{"formula": "Ir3RbCs2S6", "sg": "Cm, #8", "xc": "DFT-PBEsol", "remark": "doubtful", "mean electron mass [electron masses]": 0.47}
{"formula": "Al7P2As3Sb2", "sg": "R3m, #160", "case": "biaxial ε_∥ = +3%, (10-10) plane", "xc": "hybrid DFT (HSE06)", "calculated band gap [eV]": 0.64}
{"formula": "ZrTl3Sb3S8", "sg": "R-3m, #166", "xc": "r2SCAN+rVV10", "energy above hull [meV/atom]": 27, "cohesive energy [eV/atom]": 3.74, "density [g/cm³]": 5.58, "formation energy with spin-orbit coupling [eV/atom]": -0.631}
{"formula": "double perovskite InBa2SbO6", "case": "temperature: 600 K", "xc": "DFT (r2SCAN)", "median free path (heat carriers) [nm]": 3.9, "median speed (heat carriers) [km/s]": 3.0, "median lifetime (heat carriers) [ps]": 1.9}
{"formula": "Ba2Bi2OSe4", "sg": "C2/m", "xc": "DFT (r2SCAN)", "density [g/cm³]": 6.40, "energy above competing phases [meV/atom]": 38, "cohesive energy [eV/atom]": 3.88}
{"formula": "H as an interstitial at the interface of MoSi2(001) on Si(110)", "case": "0.8×10¹⁴ per cm²", "xc": "DFT (r2SCAN)", "remark": "the contact is strongly strained; an idealized interface; this method failed its lab check", "segregation energy (from the interior of Si) [eV]": -1.66, "segregation energy (from the interior of MoSi2) [eV]": -1.00}
{"formula": "NiFe3Ta2", "sg": "R-3m, #166", "case": "120° spin structure", "xc": "DFT-PBEsol", "net moment [μB per atom]": 0.00}
{"formula": "monoclinic TaAs2 (10-1)/monoclinic Lu2SiO5 (20-1) stack", "xc": "r2SCAN+rVV10", "shortest distance across [Å]": 2.27, "interface dipole [eV]": 0.33}
{"formula": "C6H8Be2F6N4", "sg": "C2/c, #15", "xc": "r2SCAN+rVV10", "elastic constant (C46) [GPa]": -4.3}
{"formula": "Sn6Mn", "sg": "Cmcm, #63", "xc": "DFT (r2SCAN)", "net moment [μB per atom]": 0.52}
{"formula": "Sn3BiTe4", "sg": "R-3m, #166", "xc": "r2SCAN+rVV10", "interband ε2 (3 eV)": 10, "interband ε2 (5 eV)": 1.8}
{"formula": "CuAlCOCl4", "sg": "P-1", "case": "(001) surface, ending in 2 Cl over CuAlCO, from the bulk band edges", "xc": "r2SCAN+rVV10", "surface electron affinity [eV]": 2.77}
{"formula": "(100) orthorhombic PuBaO3 surface", "case": "terminated by 2 O over BaO, from the bulk band edges", "xc": "hybrid DFT (HSE06)", "surface ionization energy [eV]": 5.12}
{"formula": "ZrHfO4", "sg": "Pc, #7", "case": "Sc(Hf)-Al(Hf) associate, alloy in an ordered configuration", "xc": "hybrid DFT (HSE06)", "remark": "the host may rearrange around Al_Hf–Sc_Hf(+1); shallow levels aren't counted", "highest stable charge [e]": 1}
{"formula": "ErCl2", "sg": "F-43m", "xc": "r2SCAN+D4", "remark": "4f moments left out", "largest atomic moment [μB]": 0.13, "magnetisation [T]": 0.00, "size of the spin polarisation at Fermi level [%]": 0.00, "lead of parallel spins over the best other order [meV per magnetic atom]": -7}
{"formula": "(100) NbYSrBaO6 surface", "sg": "F-43m, #216", "xc": "DFT (r2SCAN)", "surface energy [J/m²]": 1.07}